Simulation summary

r2SCAN+rVV10 run on Tl3SbS4 [P-1], (1-10) surface, Tl-terminated, with Tl and S beneath finished: average surface stress (fxx + fyy)/2 (positive in tension) = 0.1 N/m
DFT (r2SCAN) run on ScMg2Ag [F-43m], (110) surface, ScMg2Ag-terminated, with ScMg2Ag beneath finished: average surface stress (fxx + fyy)/2 (positive in tension) = 0.8 N/m
DFT (r2SCAN) run on GaRuSbO6 [P42nm], (100) surface, terminated by O (out of 3 O), with 2 O (out of 3 O) and GaRuSb beneath finished: average surface stress (fxx + fyy)/2 (positive in tension) = 0.2 N/m
r2SCAN+rVV10 run on CHKN2 [P212121], (001) surface, H-terminated, with CNH beneath finished: average surface stress (fxx + fyy)/2 (positive in tension) = 0.3 N/m
DFT (r2SCAN) run on h-ZrRuP, (10-10) surface, Zr-terminated, with P beneath finished: average surface stress (fxx + fyy)/2 (positive in tension) = 3.2 N/m
r2SCAN+rVV10 run on RbHoSe2 [R-3m], (10-11) surface, ending in half a plane of Rb over Se (remark: 4f levels left out) finished: average surface stress (fxx + fyy)/2 (positive in tension) = 0.5 N/m
DFT (r2SCAN) run on tetragonal Heusler Rh2MnSb, (101) surface, terminated by a half layer of Sb, with Rh beneath finished: average surface stress (fxx + fyy)/2 (positive in tension) = 2.3 N/m
r2SCAN+rVV10 run on Cs2Li3I5 [C2/m], (010) surface, ending in Cs2Li3I5 over Cs2Li3I5 finished: average surface stress (fxx + fyy)/2 (positive in tension) = 0.1 N/m
DFT (r2SCAN) run on Sc5As2Se [Pnma], (011) surface, As-terminated, with Sc beneath finished: average surface stress (fxx + fyy)/2 (positive in tension) = 1.4 N/m
DFT (r2SCAN) run on Sc5TiZn6 [Cmmm], (010) surface, Sc2Zn2-terminated, with ScTiZn2 beneath finished: average surface stress (fxx + fyy)/2 (positive in tension) = 1.2 N/m
DFT (r2SCAN) run on Ti2V2C3 [C2/m], (001) surface, ending in V over C finished: average surface stress (fxx + fyy)/2 (positive in tension) = 1.6 N/m
DFT (r2SCAN) run on YAu3 [Pmmn], (100) surface, ending in YAu3 over YAu3 finished: average surface stress (fxx + fyy)/2 (positive in tension) = 2.2 N/m
r2SCAN+U run on CaV3O8 [C2/m], (001) surface, ending in half a plane of Ca over O finished: average surface stress (fxx + fyy)/2 (positive in tension) = 0.0 N/m
DFT (r2SCAN) run on Sr3CuRhO6 [C2/c], (010) surface, Sr2O2-terminated, with Sr beneath finished: average surface stress (fxx + fyy)/2 (positive in tension) = 1.9 N/m
DFT (r2SCAN) run on ZrIr2 [Fd-3m], (110) surface, ending in half a plane of Ir over ZrIr finished: average surface stress (fxx + fyy)/2 (positive in tension) = 1.9 N/m
DFT (r2SCAN) run on Bi6TeO12 [R-3], (14-50) surface, terminated by 2 Bi (out of Bi6TeO4), with 2 O, 2 O, Bi4TeO4 (out of Bi6TeO4) and 2 O beneath finished: average surface stress (fxx + fyy)/2 (positive in tension) = 0.5 N/m
DFT (r2SCAN) run on D022 HfAl3, (112) surface, HfAl3-terminated, with HfAl3 beneath finished: average surface stress (fxx + fyy)/2 (positive in tension) = 1.1 N/m
DFT (r2SCAN) run on ScZr2N2 [Immm], (001) surface, terminated by a half layer of Sc, with N beneath finished: average surface stress (fxx + fyy)/2 (positive in tension) = 0.3 N/m
DFT (r2SCAN) run on La2Ir3Sb4 [Pnma], (100) surface, terminated by a half layer of La, with Sb beneath finished: average surface stress (fxx + fyy)/2 (positive in tension) = 1.7 N/m
DFT (r2SCAN) run on CaCu2GaF8 [C2/m], (11-1) surface, terminated by a half layer of Ca, with F beneath finished: average surface stress (fxx + fyy)/2 (positive in tension) = -0.2 N/m
DFT (r2SCAN) run on BaPdSi [P213], (100) surface, Si-terminated, with Ba beneath finished: average surface stress (fxx + fyy)/2 (positive in tension) = 0.6 N/m
DFT (r2SCAN) run on Ta4Nb3 [R-3m], (10-17) surface, Ta4Nb3-terminated, with Ta4Nb3 beneath finished: average surface stress (fxx + fyy)/2 (positive in tension) = 2.5 N/m
DFT (r2SCAN) run on TmNi2B2C [I4/mmm], (112) surface, B-terminated, with TmNi2C beneath finished: average surface stress (fxx + fyy)/2 (positive in tension) = 2.0 N/m
r2SCAN+rVV10 run on cinnabar-type HgSe, (10-10) surface, Se-terminated, with Hg beneath finished: average surface stress (fxx + fyy)/2 (positive in tension) = 0.2 N/m
DFT (r2SCAN) run on Co2AuGe4 [R-3m], (0001) surface, ending in Ge over Co finished: average surface stress (fxx + fyy)/2 (positive in tension) = 1.1 N/m
DFT (r2SCAN) run on FeCo3 [P4/mmm], (110) surface, ending in FeCo3 over FeCo3 finished: average surface stress (fxx + fyy)/2 (positive in tension) = 2.3 N/m
DFT (r2SCAN) run on β-BaCu4S3, (100) surface, BaCu4S3-terminated, with BaCu4S3 beneath finished: average surface stress (fxx + fyy)/2 (positive in tension) = -0.2 N/m
DFT (r2SCAN) run on V4SiSb2 [I4/mcm], (100) surface, ending in V over Sb finished: average surface stress (fxx + fyy)/2 (positive in tension) = 1.2 N/m
r2SCAN+U run on AgFeV2O7 [P-1], (001) surface, O-terminated, with Ag beneath finished: average surface stress (fxx + fyy)/2 (positive in tension) = 0.2 N/m
r2SCAN+rVV10 run on simple cubic Bi, (100) surface, Bi-terminated, with Bi beneath finished: average surface stress (fxx + fyy)/2 (positive in tension) = 0.0 N/m
DFT (r2SCAN) run on ThPSe [P4/nmm], (101) surface, Se-terminated, with P beneath finished: average surface stress (fxx + fyy)/2 (positive in tension) = 1.4 N/m
DFT (r2SCAN) run on Ti2B3 [Cmcm], (010) surface, Ti-terminated, with B beneath finished: average surface stress (fxx + fyy)/2 (positive in tension) = 3.7 N/m